Calculated properties

## NbSi6C7 (R3m)
SevenNet-0 (machine-learned potential) results
unit cell volume (hexagonal axes, Z = 3): 461.2 Å³
volume per atom: 10.98 Å³

## intermetallic Cu$_3$Sn (P6$_3$/mmc)
PET-OMat-S (machine-learned potential) results
unit cell volume (Z = 2): 116.0 Å³

## magnesium titanium tin oxide (Mg$_2$TiSn$_3$O$_{10}$) (Cm)
LDA results
unit cell volume: 395.4 Å³
number of formula units Z: 2

## intermetallic Sc$_4$TiMnCo$_6$ (P$\bar{3}$m1)
PBEsol results
unit cell volume (12 atoms): 161.0 Å³

## Mg2HgSe3 (Imm2)
r²SCAN results
unit cell volume (12 atoms): 327.6 Å³

## B2 MgLu (Pm$\bar{3}$m)
PBEsol results
unit cell volume: 49.80 Å³
number of atoms in the cell: 2

## intermetallic Nb$_4$W$_2$Mo$_3$ (P$\bar{3}$m1)
BEEF-vdW results
unit cell volume (9 atoms): 151.8 Å³
volume per atom: 16.87 Å³

## L12 YPd$_3$ (Pm$\bar{3}$m)
LDA results
unit cell volume: 64.74 Å³
number of formula units Z: 1

## NbSi (Cmmm)
PBEsol results
unit cell volume: 61.64 Å³
number of formula units Z: 2
volume per atom: 15.41 Å³

## indium aluminum phosphide (InAlP$_2$) (P$\bar{4}$m2)
PET-OMAD-S (machine-learned potential) results
unit cell volume: 91.05 Å³
number of formula units Z: 1

## CoMoP2 (P63/mmc)
r²SCAN results
unit cell volume (8 atoms): 104.4 Å³
volume per atom: 13.05 Å³

## Cu$_3$VS$_3$Te (R3m)
SevenNet-l3i5 (machine-learned potential) results
unit cell volume (hexagonal axes, 24 atoms): 512.1 Å³